DFT results

According to r2SCAN+rVV10 shifted to the HSE06 gap, C4H16In2N2S7Sb2 (No. 15) has a refractive index at long wavelengths of 2.12, an electronic permittivity of 4.51, a refractive index at 589 nm of 2.23, a birefringence at long wavelengths of 0.159, a birefringence at 589 nm of 0.197 and a Abbe number of 15.
At the r2SCAN+rVV10 shifted to the HSE06 gap level, Na3PrHo2Se6 (C2/m) shows a refractive index at long wavelengths of 2.38, an electronic permittivity of 5.64, a refractive index at 589 nm of 2.54, a birefringence at long wavelengths of 0.136, a birefringence at 589 nm of 0.185 and a Abbe number of 11.
At the r2SCAN+rVV10 shifted to the HSE06 gap level, RbCuPaS3 (No. 63) shows a refractive index at long wavelengths of 2.29, an electronic permittivity of 5.22, a refractive index at 589 nm of 2.51, a birefringence at long wavelengths of 0.245, a birefringence at 589 nm of 0.423 and an onset of direct absorption at 1 per μm of 2.08 eV.
At the r2SCAN shifted to the HSE06 gap level, Cs3Mg2H7 (No. 139) shows a refractive index at long wavelengths of 1.86, an electronic permittivity of 3.46, a refractive index at 589 nm of 1.92, a birefringence at long wavelengths of 0.009, a birefringence at 589 nm of 0.010 and a Abbe number of 22.
According to r2SCAN shifted to the HSE06 gap, SrRhF6 (No. 148) has a refractive index at long wavelengths of 1.75, an electronic permittivity of 3.06, a birefringence at long wavelengths of 0.118, a birefringence at 589 nm of 0.208 and an onset of direct absorption at 1 per μm of 2.32 eV.
According to r2SCAN shifted to the HSE06 gap, YAgO2 (No. 194) has a refractive index at long wavelengths of 2.06, an electronic permittivity of 4.23, a refractive index at 589 nm of 2.12, a birefringence at long wavelengths of 0.068, a birefringence at 589 nm of 0.088 and a Abbe number of 22.
At the r2SCAN+rVV10 shifted to the HSE06 gap level, Rb4H2IBr (No. 10) shows a refractive index at long wavelengths of 1.65, an electronic permittivity of 2.71, a refractive index at 589 nm of 1.68, a birefringence at long wavelengths of 0.016, a birefringence at 589 nm of 0.017 and a Abbe number of 24.
At the r2SCAN+U shifted to the HSE06 gap level, Li2ScTiO4 (No. 44) shows a refractive index at long wavelengths of 2.04, an electronic permittivity of 4.15, a refractive index at 589 nm of 2.12, a birefringence at long wavelengths of 0.050, a birefringence at 589 nm of 0.084 and an onset of direct absorption at 1 per μm of 3.20 eV.
According to r2SCAN+rVV10 shifted to the HSE06 gap, Ba2BiAlSe5 (No. 36) has a refractive index at long wavelengths of 2.65, an electronic permittivity of 7.03, a refractive index at 589 nm of 2.92, a birefringence at long wavelengths of 0.095, a birefringence at 589 nm of 0.133 and an onset of direct absorption at 1 per μm of 2.62 eV.
According to r2SCAN shifted to the HSE06 gap, γ-lithium beryllium silicate has a refractive index at long wavelengths of 1.60, an electronic permittivity of 2.55, a refractive index at 589 nm of 1.61, a birefringence at long wavelengths of 0.013, a birefringence at 589 nm of 0.014 and a Abbe number of 84. Experiment gives Li2BeSiO4 (liberite, Pc) a refractive index of 1.638 (at 589 nm, greatest principal value).
According to r2SCAN shifted to the HSE06 gap, CaYAuS3 (No. 63) has a refractive index at long wavelengths of 2.60, an electronic permittivity of 6.76, a refractive index at 589 nm of 2.81, a birefringence at long wavelengths of 0.005, a birefringence at 589 nm of 0.015 and an onset of direct absorption at 1 per μm of 2.60 eV.
At the r2SCAN+U+rVV10 shifted to the HSE06 gap level, Fr2VI5 (No. 42) shows a refractive index at long wavelengths of 1.94, an electronic permittivity of 3.78, a refractive index at 589 nm of 2.11, a birefringence at long wavelengths of 0.072, a birefringence at 589 nm of 0.107 and an onset of direct absorption at 1 per μm of 2.29 eV.